With DFT (r2SCAN), we obtain for orthorhombic Ge1 La1 Pd4 (Cmmm) a states at the Fermi level of 0.47 per eV per atom.

With HISS, we obtain for a (110)-oriented cubic Ni1 Pd1 Sb1 surface (F4̄3m) (6.2-Å-thick slab) a work function of 4.79 eV.